DFT results

Compound  Space group  Theory  Result
hexagonal Ba₂AgAuAs₂  P6̄m2  DFT-r2SCAN  lowest Γ-point phonon frequency excluding acoustic modes (imaginary reported as negative) 55.82 cm^-1
K-form P₄N₄Cl₈  -  r2SCAN+rVV10  second-order elastic constant C11 29.0 GPa; second-order elastic constant C12 5.8 GPa; second-order elastic constant C13 2.9 GPa; second-order elastic constant C33 28.6 GPa; second-order elastic constant C44 6.1 GPa; second-order elastic constant C66 11.3 GPa